| Formula | Space group | measured | Theory | Result |
|---|---|---|---|---|
| BeGeAsP | I212121 | - | DFT-r2SCAN | modulus of rigidity 64.2 GPa; elastic modulus (E) 153 GPa; Poisson's ratio (μ) 0.19; density 4.19 g cm⁻³; bulk modulus 83.7 GPa; universal elastic anisotropy index 0.28 |
| MgMo3Co4Ge4 | I-42m | - | r2SCAN+rVV10 | modulus of rigidity 100 GPa; elastic modulus (E) 256 GPa |
| ZnAs2 | I4122 | - | r2SCAN+rVV10 | modulus of rigidity 33 GPa; elastic modulus (E) 83 GPa |
| NaFe2PtO4 | P-3m1 | - | r2SCAN+U | modulus of rigidity 76 GPa; elastic modulus (E) 196 GPa |
| ordered LaNi2Ga0.5Al0.5 | P-3m1 | - | DFT-r2SCAN | modulus of rigidity 34.2 GPa; elastic modulus (E) 90.9 GPa; Poisson's ratio (μ) 0.33; density 6.89 g cm⁻³; bulk modulus 87.6 GPa; universal elastic anisotropy index 0.81 |
| CsBaSi2NH6F22 | P1 | - | DFT-r2SCAN | modulus of rigidity 4 GPa; elastic modulus (E) 11 GPa |
| Zn3GaAl4 | R-3m | - | DFT-r2SCAN | modulus of rigidity 26 GPa; elastic modulus (E) 70 GPa |
| Cs2Li14Pb3O14 | Immm | - | DFT-r2SCAN | modulus of rigidity 47.9 GPa; elastic modulus (E) 120 GPa; Poisson's ratio (μ) 0.25; density 5.29 g cm⁻³; bulk modulus 79.5 GPa; universal elastic anisotropy index 0.14 |
| ScPt2Si2 | P4/nmm | - | DFT-r2SCAN | modulus of rigidity 49.4 GPa; elastic modulus (E) 135 GPa; Poisson's ratio (μ) 0.37; density 10.1 g cm⁻³; bulk modulus 172 GPa; universal elastic anisotropy index 0.67 |
| ZrAgAu | P21/m | - | DFT-r2SCAN | modulus of rigidity 33.2 GPa; elastic modulus (E) 92.1 GPa; Poisson's ratio (μ) 0.39; density 11.7 g cm⁻³; bulk modulus 135 GPa; universal elastic anisotropy index 11 |
| β-NaVO3 | Pnma | - | DFT-r2SCAN | modulus of rigidity 23 GPa; elastic modulus (E) 57 GPa |
| Ba4Mn3ScO12 | R-3m | - | r2SCAN+U | modulus of rigidity 62.6 GPa; elastic modulus (E) 161 GPa; Poisson's ratio (μ) 0.29; density 5.94 g cm⁻³; bulk modulus 125 GPa; universal elastic anisotropy index 0.48 |
| CoRuS2 | P-4m2 | - | r2SCAN+rVV10 | modulus of rigidity 38.4 GPa; elastic modulus (E) 95.4 GPa; Poisson's ratio (μ) 0.24; density 5.54 g cm⁻³; bulk modulus 40.1 GPa; universal elastic anisotropy index 6.7 |
| AgBe2AlTe4 | Pmn21 | - | r2SCAN+rVV10 | modulus of rigidity 27 GPa; elastic modulus (E) 69 GPa |
| SrCo2AsN | Cmcm | - | DFT-r2SCAN | modulus of rigidity 64.6 GPa; elastic modulus (E) 158 GPa; Poisson's ratio (μ) 0.22; density 6.61 g cm⁻³; bulk modulus 94.5 GPa; universal elastic anisotropy index 0.26 |
| In2SnBi | Pmmn | - | r2SCAN+rVV10 | modulus of rigidity 24.3 GPa; elastic modulus (E) 63.0 GPa; Poisson's ratio (μ) 0.30; density 8.29 g cm⁻³; bulk modulus 51.4 GPa; universal elastic anisotropy index 1.1 |
| MgPtSn | P-62m | - | DFT-r2SCAN | modulus of rigidity 35 GPa; elastic modulus (E) 93 GPa |
| Sc6PdAl5 | Cmmm | - | DFT-r2SCAN | modulus of rigidity 34.7 GPa; elastic modulus (E) 91.8 GPa; Poisson's ratio (μ) 0.32; density 3.70 g cm⁻³; bulk modulus 85.9 GPa; universal elastic anisotropy index 9.1 |
| LuP3O9 | Cc | - | DFT-r2SCAN | modulus of rigidity 31.8 GPa; elastic modulus (E) 75.1 GPa; Poisson's ratio (μ) 0.18; density 3.69 g cm⁻³; bulk modulus 37.4 GPa; universal elastic anisotropy index 0.71 |
| Zr6Pt7Ga16 | Fm-3m | - | DFT-r2SCAN | modulus of rigidity 53.3 GPa; elastic modulus (E) 141 GPa; Poisson's ratio (μ) 0.33; density 10.5 g cm⁻³; bulk modulus 135 GPa; universal elastic anisotropy index 0.02 |
| Sc6GaTe2 | P-62m | - | DFT-r2SCAN | modulus of rigidity 46.9 GPa; elastic modulus (E) 116 GPa; Poisson's ratio (μ) 0.24; density 4.87 g cm⁻³; bulk modulus 73.6 GPa; universal elastic anisotropy index 0.10 |
| ScTiB4 | P6/mmm | - | DFT-r2SCAN | modulus of rigidity 240 GPa; elastic modulus (E) 530 GPa; Poisson's ratio (μ) 0.11; density 4.07 g cm⁻³; bulk modulus 223 GPa; universal elastic anisotropy index 0.12 |
| CeIr2Sn2 | P4/nmm | - | DFT-r2SCAN | modulus of rigidity 35.7 GPa; elastic modulus (E) 98.5 GPa; Poisson's ratio (μ) 0.38; density 11.7 g cm⁻³; bulk modulus 134 GPa; universal elastic anisotropy index 0.17 |
| Mo3FePtN | P213 | - | DFT-r2SCAN | modulus of rigidity 111 GPa; elastic modulus (E) 293 GPa; Poisson's ratio (μ) 0.32; density 11.8 g cm⁻³; bulk modulus 279 GPa; universal elastic anisotropy index 0.15 |
| NdThB2CN3 | R32 | - | DFT-r2SCAN | modulus of rigidity 70 GPa; elastic modulus (E) 183 GPa |
| rock-salt ScAs | Fm-3m | - | DFT-r2SCAN | modulus of rigidity 61.3 GPa; elastic modulus (E) 151 GPa; Poisson's ratio (μ) 0.23; density 4.85 g cm⁻³; bulk modulus 92.2 GPa; universal elastic anisotropy index 0.36 |
| Ba3Bi2NbO9 | C2/m | - | r2SCAN+rVV10 | modulus of rigidity 39 GPa; elastic modulus (E) 106 GPa |
| TlYS2 | R-3m | - | r2SCAN+rVV10 | modulus of rigidity 30.0 GPa; elastic modulus (E) 75.7 GPa; Poisson's ratio (μ) 0.26; density 5.76 g cm⁻³; bulk modulus 52.6 GPa; universal elastic anisotropy index 0.59 |
| ScZr2Ir3 | P4/mmm | - | DFT-r2SCAN | modulus of rigidity 51.5 GPa; elastic modulus (E) 142 GPa; Poisson's ratio (μ) 0.38; density 12.7 g cm⁻³; bulk modulus 190 GPa; universal elastic anisotropy index 2.2 |
| Cu(NO3)2·6H2O | P-1 | density = 2.074 g/cm³ | r2SCAN+rVV10 | modulus of rigidity 11.2 GPa; elastic modulus (E) 29.5 GPa; Poisson's ratio (μ) 0.31; density 2.22 g cm⁻³; bulk modulus 22.9 GPa; universal elastic anisotropy index 2.1 |
| CuPdSbS3 | P212121 | - | DFT-r2SCAN | modulus of rigidity 23.8 GPa; elastic modulus (E) 62.5 GPa; Poisson's ratio (μ) 0.31; density 5.35 g cm⁻³; bulk modulus 52.4 GPa; universal elastic anisotropy index 0.65 |
| Hf2Ni2Cu | Immm | - | DFT-r2SCAN | modulus of rigidity 56.9 GPa; elastic modulus (E) 153 GPa; Poisson's ratio (μ) 0.35; density 11.9 g cm⁻³; bulk modulus 166 GPa; universal elastic anisotropy index 0.46 |